Computed values

| crystal | symmetry | method | result |
|---|---|---|---|
| Ag1 F6 La1 Zn1 | No. 102 | r2SCAN meta-GGA | electric field gradient (EFG) Vzz at zinc nuclei 1.63 ×10²¹ V/m²; ηQ(Zn) 0.42; magnitude of the Zn quadrupole coupling constant 4.80 MHz; highest-frequency Zn NQR line 1.40 MHz |
| Mg2 Pd2 Rh1 Zn5 | No. 127 | r2SCAN meta-GGA | electric field gradient (EFG) Vzz at palladium nuclei -1.72 ×10²¹ V/m²; ηQ(Pd) 0.63; magnitude of the Pd quadrupole coupling constant 27.4 MHz; highest-frequency Pd NQR line 7.72 MHz |
| Ca3ZnIn3 | C2/m | r2SCAN meta-GGA | electric field gradient (EFG) Vzz at zinc nuclei 4.06 ×10²¹ V/m²; ηQ(Zn) 0.14; magnitude of the Zn quadrupole coupling constant 12.0 MHz; highest-frequency Zn NQR line 3.58 MHz |
| CH3NdO7S | P43 | r²SCAN+rVV10 | electric field gradient (EFG) Vzz at carbon nuclei 4.49 ×10²¹ V/m²; ηQ(C) 0.56; electric field gradient (EFG) Vzz at sulfur nuclei 0.85 ×10²¹ V/m²; ηQ(S) 0.69; magnitude of the S quadrupole coupling constant 1.43 MHz; highest-frequency S NQR line 0.769 MHz |
| Au5GaBi | P4/mmm | r2SCAN meta-GGA | electric field gradient (EFG) Vzz at gallium nuclei 0.72 ×10²¹ V/m²; ηQ(Ga) 0.00; magnitude of the Ga quadrupole coupling constant 2.97 MHz; highest-frequency Ga NQR line 1.49 MHz; electric field gradient (EFG) Vzz at bismuth nuclei 23.0 ×10²¹ V/m²; ηQ(Bi) 0.00 |
| S1 Se1 Zn2 | No. 160 | r2SCAN meta-GGA | electric field gradient (EFG) Vzz at selenium nuclei 2.71 ×10²¹ V/m²; ηQ(Se) 0.00; electric field gradient (EFG) Vzz at sulfur nuclei -1.08 ×10²¹ V/m²; ηQ(S) 0.00; magnitude of the S quadrupole coupling constant 1.81 MHz; highest-frequency S NQR line 0.904 MHz |
| Ac2 In1 Na1 Te4 | No. 10 | r²SCAN+rVV10 | electric field gradient (EFG) Vzz at sodium nuclei 0.035 ×10²¹ V/m²; ηQ(Na) 0.53; magnitude of the Na quadrupole coupling constant 0.087 MHz; highest-frequency Na NQR line 0.045 MHz; electric field gradient (EFG) Vzz at indium nuclei 0.099 ×10²¹ V/m²; ηQ(In) 0.24 |
| Co1 Mg1 Pr4 | No. 216 | r2SCAN meta-GGA | electric field gradient (EFG) Vzz at magnesium nuclei -0.10 ×10²¹ V/m²; ηQ(Mg) 0.16; magnitude of the Mg quadrupole coupling constant 0.480 MHz; highest-frequency Mg NQR line 0.143 MHz; electric field gradient (EFG) Vzz at cobalt nuclei 3.93 ×10²¹ V/m²; ηQ(Co) 0.05 |